First-principles data

HfLi$_2$TeO$_6$ (space group No. 146) by r2SCAN → unit-cell volume (hexagonal axes, Z = 3) 318.0 Å³
Mn2CrCo (space group Pmm2) by LDA → unit cell volume (Z = 1) 40.44 Å³, volume per atom 10.11 Å³
PdRh (space group No. 156) by vdW-DF3-opt2 → unit cell volume (4 atoms) 57.61 Å³
KCsH$_2$ (space group No. 160) by PBEsol+D4 → unit cell volume (hexagonal axes) 296.3 Å³, number of formula units Z 3, volume per atom 24.69 Å³
AlCo$_2$W (space group No. 123) by r²SCAN+rVV10 → unit cell volume 47.67 Å³, number of formula units Z 1, volume per atom 11.92 Å³
Cu$_{13}$Pd$_3$ (space group No. 38) by r2SCAN → volume of the unit cell (Z = 2) 389.4 Å³
AlNi$_6$Mn (space group No. 123) by r2SCAN → unit cell volume (8 atoms) 88.56 Å³
ThOTe (space group P4/nmm) by LDA → conventional cell volume 123.7 Å³, number of formula units Z 2, volume per atom 20.61 Å³
rock-salt ZrN by PBE → volume of the unit cell (8 atoms) 97.71 Å³
ordered Ti$_{0.5}$Zr$_{0.5}$Ge (space group No. 187) by PBEsol → cell volume (4 atoms) 69.71 Å³
TaNi2 (space group P6/mmm) by BEEF-vdW → unit cell volume 40.01 Å³, number of atoms in the cell 3
Cd$_4$MgTe$_2$S$_3$ (space group No. 8) by PET-OMat-S (machine-learned potential) → cell volume 586.6 Å³, number of formula units Z 2
BaS$_2$ (space group No. 64) by SevenNet-l3i5+D3(BJ) (machine-learned potential) → cell volume V (Z = 16) 1436 Å³, volume per atom 29.92 Å³
SnK$_2$O$_3$ (space group No. 62) by r2SCAN → volume of the conventional unit cell 418.8 Å³, number of formula units Z 4, volume per atom 17.45 Å³
SnGeO3 (space group R-3) by vdW-DF-cx → conventional cell volume (hexagonal axes, Z = 6) 443.4 Å³
Sr2HfTiO6 (space group Pmm2) by PBEsol → cell volume V 129.1 Å³, number of atoms in the cell 10, volume per atom 12.91 Å³